- tetragonal CsNa2PSe4 (I-42m): GGA-PBEsol unit cell volume (16 atoms) 485.7 Å³
- orthorhombic Y2NbO5 (P2_12_12_1): r²SCAN cell volume V 430.4 Å³, number of atoms in the cell 32
- tetragonal MgScGa6 (P4/mmm): MACE-MPA-0 (machine-learned potential) unit cell volume 144.8 Å³, number of atoms in the cell 8
- rhombohedral NiMnO3 (R3c): r²SCAN cell volume V (hexagonal axes) 277.2 Å³, number of atoms in the cell 30
- tetragonal SrCoRh (P4/nmm): r²SCAN volume of the conventional unit cell 133.1 Å³, number of formula units Z 2, volume per atom 22.18 Å³
- orthorhombic Pb2SnGeTe4 (Imma): r2SCAN+rVV10 unit cell volume 1009 Å³, number of formula units Z 4
- CdZn4O5 (R3m): r²SCAN volume of the unit cell (hexagonal axes) 377.7 Å³, number of formula units Z 3
- CrRh3 (Pm-3m): GGA-PBEsol cell volume V 52.40 Å³, number of atoms in the cell 4
- V3PN (Cmcm): r²SCAN conventional cell volume (20 atoms) 219.4 Å³
- tetragonal Zr4CP4 (I4/mmm): GGA-PBEsol volume of the unit cell (18 atoms) 424.4 Å³, volume per atom 23.58 Å³
- tetragonal LiBiGe2P4 (I-4): PET-OMat-S (machine-learned potential) volume of the conventional unit cell 372.7 Å³, number of atoms in the cell 16, volume per atom 23.30 Å³
- CoAg2 (I4/mmm): EAM (force field) unit cell volume 91.09 Å³, number of atoms in the cell 6, volume per atom 15.18 Å³
- trigonal Pt2HgTe3 (P-3m1): PET-OMat-S (machine-learned potential) unit cell volume 307.5 Å³, number of atoms in the cell 12, volume per atom 25.63 Å³
- CsMgAgTe2 (Cmme): GGA-PBEsol unit cell volume (Z = 4) 693.2 Å³, volume per atom 34.66 Å³
- cubic Na2LiSn (F-43m): r²SCAN conventional cell volume (Z = 4) 386.1 Å³, volume per atom 24.13 Å³
- AsNO (Cc): LDA cell volume (Z = 4) 171.5 Å³
- bcc Ta: GGA-PBE volume of the conventional unit cell (2 atoms) 36.59 Å³, volume per atom 18.29 Å³
- cubic HfFeIrGa (F-43m): r²SCAN unit cell volume 232.5 Å³, number of formula units Z 4
- orthorhombic K3AgCrO5 (Cmcm): r2SCAN+U unit cell volume (Z = 4) 756.0 Å³, volume per atom 18.90 Å³
- monoclinic ZrNbCN (P2_1/m): r2SCAN+D3(BJ)-ATM unit cell volume (Z = 2) 93.45 Å³, volume per atom 11.68 Å³
- RhCo3Ni2 (Amm2): SevenNet-0 (machine-learned potential) volume of the conventional unit cell 137.4 Å³, number of formula units Z 2, volume per atom 11.45 Å³
- alpha-CaSiN2: OFR2 volume of the conventional unit cell (64 atoms) 768.6 Å³, volume per atom 12.01 Å³
- orthorhombic AgVO3 (Fmmm): r²SCAN unit cell volume 644.8 Å³, number of atoms in the cell 40
- triclinic Na3SrTaO5 (P-1): r²SCAN unit-cell volume (Z = 2) 267.8 Å³
- cubic ScAg2Zn (Fm-3m): GGA-PBEsol volume of the unit cell (16 atoms) 271.5 Å³, volume per atom 16.97 Å³
- BaSrZrSnO6 (F-43m): GGA-PBEsol volume of the unit cell 563.2 Å³, number of atoms in the cell 40
- monoclinic CuS (C2/m): GGA-PBEsol volume of the conventional unit cell (Z = 4) 118.2 Å³, volume per atom 14.77 Å³
- cubic perovskite LiBaF3: r²SCAN cell volume V 63.15 Å³, number of formula units Z 1, volume per atom 12.63 Å³
- rhombohedral Cu3ZnS3Cl (R3m): r²SCAN volume of the conventional unit cell (hexagonal axes) 445.0 Å³, number of atoms in the cell 24
- monoclinic Lu2CrO6 (Pc): r²SCAN unit-cell volume (18 atoms) 221.8 Å³
- Mg4ZrAg5 (P4/mmm): LDA conventional cell volume (10 atoms) 172.1 Å³
- triclinic ZnAlPO (P1): r2SCAN+rVV10 conventional cell volume 1039 Å³, number of atoms in the cell 64